DFT results

r2SCAN gives orthorhombic Zn6S5Se in C222 a bulk modulus of 76 GPa. r²SCAN+U gives rhombohedral LiMoO2 in R-3m (evaluated at temperature T = 300 K) a κ_L of 6.8 W/m·K, a monoisotopic lattice thermal conductivity of 6.9 W/m·K, a polycrystalline lattice thermal conductivity (100 nm grain size) of 5.6 W/m·K, a thermal diffusivity due to phonons of 2.1 mm²/s, a volumetric heat capacity at constant volume of 3.21 MJ/(m³ K) and a heat-capacity-weighted anharmonic phonon linewidth as a percentage of frequency of 3.6. r2SCAN predicts that orthorhombic LaPd2Au in Pmma has an elastic shear modulus of 33.4 GPa, a Young's modulus of elasticity of 90.6 GPa, a Poisson's ratio ν of 0.36, a crystallographic density D_x of 11.1 g/cc and a bulk modulus (K) of 103 GPa. rVV10 predicts that rhombohedral Sb2Se2Te in R3m (uniaxial [0001] strain of -3%) has a lowest optical-branch frequency at the BZ center (negative for an imaginary mode) of 46.14 cm^-1.